Q: What does r2SCAN+rVV10 give for chalcopyrite AgGaTe$_2$?
A: The vibrational free energy at 50 K is 20 meV atom⁻¹, the vibrational free energy at 100 K is 12 meV atom⁻¹, the vibrational free energy at 200 K is -17 meV atom⁻¹, the vibrational free energy at 298 K is -58 meV atom⁻¹, the vibrational free energy at 600 K is -227 meV atom⁻¹ and the vibrational free energy at 1000 K is -510 meV atom⁻¹.

Task: estimate the r²SCAN result for Pb$_2$SnO$_4$ (lead tin oxide) (space group P4$_2$/mbc, tetragonal).
Answer: vibrational free energy at 50 K 52 meV atom⁻¹, vibrational free energy at 100 K 48 meV atom⁻¹, vibrational free energy at 200 K 33 meV atom⁻¹, vibrational free energy at 298 K 9 meV atom⁻¹, vibrational free energy at 600 K -104 meV atom⁻¹ and vibrational free energy at 1000 K -310 meV atom⁻¹

Task: estimate the r²SCAN result for Cs$_3$Mo$_2$O$_7$Br (space group P6$_3$/mmc, hexagonal).
Answer: vibrational free energy at 50 K 51 meV atom⁻¹, vibrational free energy at 100 K 45 meV atom⁻¹, vibrational free energy at 200 K 23 meV atom⁻¹, vibrational free energy at 298 K -8 meV atom⁻¹, vibrational free energy at 600 K -143 meV atom⁻¹ and vibrational free energy at 1000 K -377 meV atom⁻¹

Task: estimate the r²SCAN result for Rh$_2$(SO$_4$)$_3$ (space group R-3, rhombohedral).
Answer: vibrational free energy at 50 K 97 meV atom⁻¹, vibrational free energy at 100 K 96 meV atom⁻¹, vibrational free energy at 200 K 89 meV atom⁻¹, vibrational free energy at 298 K 76 meV atom⁻¹, vibrational free energy at 600 K 6 meV atom⁻¹ and vibrational free energy at 1000 K -137 meV atom⁻¹

Task: estimate the r²SCAN result for CaP$_2$S$_6$ (space group C2/c, monoclinic).
Answer: vibrational free energy at 50 K 48 meV atom⁻¹, vibrational free energy at 100 K 45 meV atom⁻¹, vibrational free energy at 200 K 30 meV atom⁻¹, vibrational free energy at 298 K 5 meV atom⁻¹, vibrational free energy at 600 K -109 meV atom⁻¹ and vibrational free energy at 1000 K -317 meV atom⁻¹

Task: estimate the r²SCAN result for Er2SiO4Se (space group Pbcm).
Answer: vibrational free energy at 50 K 68 meV atom⁻¹, vibrational free energy at 100 K 66 meV atom⁻¹, vibrational free energy at 200 K 55 meV atom⁻¹, vibrational free energy at 298 K 36 meV atom⁻¹, vibrational free energy at 600 K -59 meV atom⁻¹ and vibrational free energy at 1000 K -238 meV atom⁻¹

Q: What does r2SCAN+U give for NaFe$_3$(SO$_4$)$_2$(OH)$_6$ (space group C2, monoclinic)?
A: The vibrational free energy at 50 K is 135 meV atom⁻¹, the vibrational free energy at 100 K is 134 meV atom⁻¹, the vibrational free energy at 200 K is 126 meV atom⁻¹, the vibrational free energy at 298 K is 113 meV atom⁻¹, the vibrational free energy at 600 K is 44 meV atom⁻¹ and the vibrational free energy at 1000 K is -95 meV atom⁻¹.

Q: What does r²SCAN give for Ba$_2$CuO$_2$Cl (space group R-3m, rhombohedral)?
A: The vibrational free energy at 50 K is 37 meV atom⁻¹, the vibrational free energy at 100 K is 32 meV atom⁻¹, the vibrational free energy at 200 K is 11 meV atom⁻¹, the vibrational free energy at 298 K is -20 meV atom⁻¹, the vibrational free energy at 600 K is -156 meV atom⁻¹ and the vibrational free energy at 1000 K is -395 meV atom⁻¹.

Task: estimate the r2SCAN+U result for Sr$_2$MnSbO$_6$ (space group I4/m, tetragonal).
Answer: vibrational free energy at 50 K 59 meV atom⁻¹, vibrational free energy at 100 K 58 meV atom⁻¹, vibrational free energy at 200 K 47 meV atom⁻¹, vibrational free energy at 298 K 29 meV atom⁻¹, vibrational free energy at 600 K -65 meV atom⁻¹ and vibrational free energy at 1000 K -246 meV atom⁻¹

Task: estimate the r2SCAN+U result for BaCr(AsO4)2 (space group C2/m).
Answer: vibrational free energy at 50 K 73 meV atom⁻¹, vibrational free energy at 100 K 71 meV atom⁻¹, vibrational free energy at 200 K 61 meV atom⁻¹, vibrational free energy at 298 K 44 meV atom⁻¹, vibrational free energy at 600 K -44 meV atom⁻¹ and vibrational free energy at 1000 K -214 meV atom⁻¹

Q: What does r²SCAN give for Sr$_2$Pd$_3$O$_8$ (strontium palladium oxide) (space group C2/m, monoclinic)?
A: The vibrational free energy at 50 K is 66 meV atom⁻¹, the vibrational free energy at 100 K is 65 meV atom⁻¹, the vibrational free energy at 200 K is 56 meV atom⁻¹, the vibrational free energy at 298 K is 40 meV atom⁻¹, the vibrational free energy at 600 K is -45 meV atom⁻¹ and the vibrational free energy at 1000 K is -214 meV atom⁻¹.

Task: estimate the r²SCAN result for YbCdPb (space group P-62m).
Answer: vibrational free energy at 50 K 12 meV atom⁻¹, vibrational free energy at 100 K 1 meV atom⁻¹, vibrational free energy at 200 K -35 meV atom⁻¹, vibrational free energy at 298 K -84 meV atom⁻¹, vibrational free energy at 600 K -278 meV atom⁻¹ and vibrational free energy at 1000 K -595 meV atom⁻¹

Task: estimate the r²SCAN result for KCuO (potassium copper oxide) (space group I4/mmm, tetragonal).
Answer: vibrational free energy at 50 K 44 meV atom⁻¹, vibrational free energy at 100 K 40 meV atom⁻¹, vibrational free energy at 200 K 23 meV atom⁻¹, vibrational free energy at 298 K -4 meV atom⁻¹, vibrational free energy at 600 K -127 meV atom⁻¹ and vibrational free energy at 1000 K -346 meV atom⁻¹

Q: What does r2SCAN+rVV10 give for sanguite (KCuCl$_3$) (space group P2$_1$/c, monoclinic)?
A: The vibrational free energy at 50 K is 27 meV atom⁻¹, the vibrational free energy at 100 K is 22 meV atom⁻¹, the vibrational free energy at 200 K is -1 meV atom⁻¹, the vibrational free energy at 298 K is -35 meV atom⁻¹, the vibrational free energy at 600 K is -182 meV atom⁻¹ and the vibrational free energy at 1000 K is -436 meV atom⁻¹.

Q: What does r²SCAN give for Rb$_2$LiLa(BO$_3$)$_2$ (space group P2$_1$/c, monoclinic)?
A: The vibrational free energy at 50 K is 80 meV atom⁻¹, the vibrational free energy at 100 K is 77 meV atom⁻¹, the vibrational free energy at 200 K is 65 meV atom⁻¹, the vibrational free energy at 298 K is 44 meV atom⁻¹, the vibrational free energy at 600 K is -51 meV atom⁻¹ and the vibrational free energy at 1000 K is -229 meV atom⁻¹.

Q: What does r²SCAN give for La(CN$_2$)Br (space group P2$_1$/m, monoclinic)?
A: The vibrational free energy at 50 K is 82 meV atom⁻¹, the vibrational free energy at 100 K is 79 meV atom⁻¹, the vibrational free energy at 200 K is 66 meV atom⁻¹, the vibrational free energy at 298 K is 44 meV atom⁻¹, the vibrational free energy at 600 K is -57 meV atom⁻¹ and the vibrational free energy at 1000 K is -244 meV atom⁻¹.

Q: What does r2SCAN+U give for AgMgCo$_2$F$_8$ (silver magnesium cobalt fluoride) (space group Amm2, orthorhombic)?
A: The vibrational free energy at 50 K is 48 meV atom⁻¹, the vibrational free energy at 100 K is 46 meV atom⁻¹, the vibrational free energy at 200 K is 33 meV atom⁻¹, the vibrational free energy at 298 K is 12 meV atom⁻¹, the vibrational free energy at 600 K is -94 meV atom⁻¹ and the vibrational free energy at 1000 K is -292 meV atom⁻¹.

Q: What does r2SCAN+rVV10 give for ordered Cs$_{0.2}$K$_{0.8}$I (space group Immm, orthorhombic)?
A: The vibrational free energy at 50 K is 11 meV atom⁻¹, the vibrational free energy at 100 K is -1 meV atom⁻¹, the vibrational free energy at 200 K is -39 meV atom⁻¹, the vibrational free energy at 298 K is -90 meV atom⁻¹, the vibrational free energy at 600 K is -290 meV atom⁻¹ and the vibrational free energy at 1000 K is -615 meV atom⁻¹.

Task: estimate the r2SCAN+rVV10 result for AlSe (aluminum selenide) (space group P6$_3$mc, hexagonal).
Answer: vibrational free energy at 50 K 40 meV atom⁻¹, vibrational free energy at 100 K 36 meV atom⁻¹, vibrational free energy at 200 K 19 meV atom⁻¹, vibrational free energy at 298 K -8 meV atom⁻¹, vibrational free energy at 600 K -131 meV atom⁻¹ and vibrational free energy at 1000 K -353 meV atom⁻¹

Task: estimate the r²SCAN result for Ba3Ga3TaSi2O14 (space group P321).
Answer: vibrational free energy at 50 K 71 meV atom⁻¹, vibrational free energy at 100 K 69 meV atom⁻¹, vibrational free energy at 200 K 59 meV atom⁻¹, vibrational free energy at 298 K 41 meV atom⁻¹, vibrational free energy at 600 K -49 meV atom⁻¹ and vibrational free energy at 1000 K -222 meV atom⁻¹

Task: estimate the r²SCAN result for Sr$_3$EuRhO$_6$ (strontium europium rhodium oxide) (space group R-3c, rhombohedral).
Answer: vibrational free energy at 50 K 51 meV atom⁻¹, vibrational free energy at 100 K 49 meV atom⁻¹, vibrational free energy at 200 K 38 meV atom⁻¹, vibrational free energy at 298 K 17 meV atom⁻¹, vibrational free energy at 600 K -84 meV atom⁻¹ and vibrational free energy at 1000 K -276 meV atom⁻¹

Task: estimate the r²SCAN result for Ca$_2$BiInO$_6$ (calcium bismuth indium oxide) (space group R-3, rhombohedral).
Answer: vibrational free energy at 50 K 56 meV atom⁻¹, vibrational free energy at 100 K 54 meV atom⁻¹, vibrational free energy at 200 K 42 meV atom⁻¹, vibrational free energy at 298 K 23 meV atom⁻¹, vibrational free energy at 600 K -76 meV atom⁻¹ and vibrational free energy at 1000 K -264 meV atom⁻¹

Q: What does r²SCAN give for AgCuVO$_4$ (silver copper vanadium oxide) (space group I-4, tetragonal)?
A: The vibrational free energy at 50 K is 61 meV atom⁻¹, the vibrational free energy at 100 K is 58 meV atom⁻¹, the vibrational free energy at 200 K is 44 meV atom⁻¹, the vibrational free energy at 298 K is 21 meV atom⁻¹, the vibrational free energy at 600 K is -83 meV atom⁻¹ and the vibrational free energy at 1000 K is -278 meV atom⁻¹.

Task: estimate the r2SCAN+U result for K$_4$Fe$_2$O$_5$ (potassium iron oxide) (space group P2$_1$/c, monoclinic).
Answer: vibrational free energy at 50 K 49 meV atom⁻¹, vibrational free energy at 100 K 46 meV atom⁻¹, vibrational free energy at 200 K 33 meV atom⁻¹, vibrational free energy at 298 K 10 meV atom⁻¹, vibrational free energy at 600 K -100 meV atom⁻¹ and vibrational free energy at 1000 K -303 meV atom⁻¹